DFT results

compound, symmetry, system, functional, remark, result
NaErO2, C2/c, "Mg on the Na site, site 4e at 0 0.82 0.25, in the growth that favours it most", r²SCAN with HSE06 band edges, further charges may be stable, E_form (EF at midgap) -0.28 eV
RuZn3, Pm-3m, -, r2SCAN meta-GGA, -, electronic DOS at the Fermi energy 0.33 per eV per atom
RuP3, P-1, "P vacancy, site 2i at 0.16 0.78 0.34", r²SCAN with HSE06 band edges, further charges may be stable, zero-phonon energy for hole capture at a centre of charge 0 1.02 eV; reorganization energy for hole capture by the q = 0 defect 0.12 eV; mean phonon energy Eph for capture of a hole by the 0 charge state 39 meV; lower-bound Huang-Rhys factor for capture of a hole by the defect with charge 0 3.2; classical nonradiative hole-trapping barrier (defect charge 0 before capture) 1.63 eV; peak photon energy emitted if hole capture by the 0 charge state is radiative 0.90 eV
Ag3SnTe3, P21/c, (10-1) slab, r2SCAN meta-GGA, -, E_surf 0.19 J m-2
LaAu2ZnAl2, P-3m1, -, r2SCAN meta-GGA, -, Zn quadrupolar coupling magnitude 1.51 MHz; frequency of the uppermost Zn NQR line 0.452 MHz; principal component of the electric field gradient at the aluminum site 1.38 ×10²¹ V/m²; EFG asymmetry (Al) 0.00; Al quadrupolar coupling magnitude 4.88 MHz; frequency of the uppermost Al NQR line 1.46 MHz
MgRh3B2, P6/mmm, -, r2SCAN meta-GGA, -, CIELAB lightness L* 77; CIELAB a* 0.00; color parameter b* 10; chroma C* 10
Nb2MoB2, P4/mbm, (201) slab, r2SCAN meta-GGA, -, E_surf 3.12 J m-2
Rb2NaEuF6, I4/m, -, r2SCAN meta-GGA, -, ΔE to next VB (same spin) 0.19 eV; ΔE to VB top of opposite spin 2.07 eV
Rb3ZnB5O10, P21/c, -, r2SCAN meta-GGA, -, formation energy relative to the convex hull 0.0 meV per atom; cohesive energy Ec 5.76 eV per atom; D_calc 3.21 g/cm3
FrBaNbS4, P21/m, -, r²SCAN+rVV10, -, principal component of the electric field gradient at the francium site 9.50 ×10²¹ V/m²; EFG asymmetry (Fr) 0.04; principal component of the electric field gradient at the barium site -7.91 ×10²¹ V/m²; EFG asymmetry (Ba) 0.75; Ba quadrupolar coupling magnitude 45.1 MHz; frequency of the uppermost Ba NQR line 24.6 MHz
FrGdCdTe3, Cmcm, -, r²SCAN+rVV10 shifted to the HSE06 gap, -, theoretical absorption edge offset above Eg 0.18 eV; direct absorption edge (α = 10 μm⁻¹) 2.91 eV; direct optical absorption coefficient α at λ = 589 nm 0.00 per μm; photovoltaic efficiency limit of a 0.5 μm film from direct optical transitions 12.7 %
In in place of Si at the interface of C49-TiSi2(131) on Si(111), -, 0.65×10¹⁴ per cm², r2SCAN meta-GGA, a nearly equal site gives another shift; an idealized interface; this method failed its lab check, "segregation energy from bulk Si -1.31 eV; difference in dopant formation energy, interface minus bulk C49-TiSi2 -1.03 eV; electron barrier change due to interface doping, ΦBn(doped) − ΦBn(clean) -0.11 eV"
BaGa2B2S7, R32, -, TM, -, formation energy -0.74 eV per atom
Y4As3S, Cmmm, -, r2SCAN meta-GGA, -, D(E) averaged from about 0.4 eV below to about 0.4 eV above EF 0.214 states/eV per atom; highest Γ-point phonon frequency of the simulation cell 241.0 1/cm
CuTiPSe5, P-1, "Cu on Ti's site, site 2i at 0.23 0.5 0.5", DD-RSH-CAM, further charges may be stable, (-1/-2) CTL above the VBM 0.48 eV; (-1/-2) CTL below the CBM 0.67 eV
CaLaAlO4, I4mm, -, r2SCAN meta-GGA, -, principal component of the electric field gradient at the calcium site -2.33 ×10²¹ V/m²; EFG asymmetry (Ca) 0.00; Ca quadrupolar coupling magnitude 2.30 MHz; frequency of the uppermost Ca NQR line 0.493 MHz; principal component of the electric field gradient at the lanthanum site -12.5 ×10²¹ V/m²; EFG asymmetry (La) 0.00